1. In1 N2 Sc1 (#8): PET-OMAD-S (machine-learned potential) cell volume V 235.8 Å³, number of formula units Z 4
2. LaNiBiH2 (P63/mmc): r2SCAN cell volume V (10 atoms) 154.5 Å³
3. TiTaGe2Si2 (C2): PET-OMat-S (machine-learned potential) cell volume V 184.5 Å³, number of atoms in the cell 12
4. Ba1 Bi1 I1 O2 (#63): HSE06 cell volume V 512.2 Å³, number of atoms in the cell 20
5. LBO (LiB3O5) (#33): BLYP cell volume V 337.7 Å³, number of atoms in the cell 36, volume per atom 9.380 Å³
6. Sr2VN3 (Cmcm): r2SCAN cell volume V 404.6 Å³, number of atoms in the cell 24, volume per atom 16.86 Å³
7. chalcopyrite BeSiN2: LDA cell volume V (16 atoms) 130.3 Å³
8. Ba1 Cl1 H1 (#129): r2SCAN cell volume V 140.1 Å³, number of atoms in the cell 6
9. NbW2Ge3Si3 (I4mm): PET-OMat-S (machine-learned potential) cell volume V (18 atoms) 268.1 Å³
10. Mn2AuCuN (P4/mmm): BEEF-vdW cell volume V (Z = 1) 65.22 Å³
11. Nb1 S8 W3 (#6): rev-vdW-DF2 cell volume V 221.2 Å³, number of atoms in the cell 12, volume per atom 18.43 Å³
12. N2 W1 Zn1 (#194): r²SCAN+rVV10 cell volume V 78.08 Å³, number of formula units Z 2
13. In2S3 (R-3c): r²SCAN+rVV10 cell volume V (hexagonal axes) 661.5 Å³, number of formula units Z 6
14. CaNiSn (C2/m): r2SCAN cell volume V 266.0 Å³, number of formula units Z 4
15. O8 Sr2 Zr3 (#12): r2SCAN cell volume V (26 atoms) 401.6 Å³, volume per atom 15.45 Å³
16. Cl2 Hg2 P1 (#12): PBEsol cell volume V (20 atoms) 467.5 Å³